- Cmcm TaB(111) covered by Fm-3m ScS(100): r2SCAN+rVV10 ideal work of separation 2.43 J/m^2, minimum interfacial distance 2.29 Å, contact potential difference Φ(ScS) − Φ(TaB) -1.58 eV
- Cu(001) on BaF2(110) (fluorite structure): r2SCAN+rVV10 (remark: this method failed a lab check: a work of adhesion's change between two substrates) ideal work of separation 0.37 J/m^2, work of adhesion (lesser of the work of separation and twice the metal surface energy) 0.37 J/m^2, equilibrium wetting angle θeq 145 degrees
- Ag5Sc6Zn [Immm]: DFT-r2SCAN plasma frequency ωp 4.45 eV, root-mean-square Fermi velocity 4.70 ×10⁵ m/s, ρλ 12.1 ×10⁻¹⁶ Ω m², ħω_p,min 4.33 eV, maximum Drude plasma frequency 4.52 eV, product of bulk resistivity and mean free path (ρ0λ) along the optimal axis 11.9 ×10⁻¹⁶ Ω m²
- CaCoLaNbO6 [P2_1]: DFT-r2SCAN rigidity modulus 65 GPa, Young's modulus 171 GPa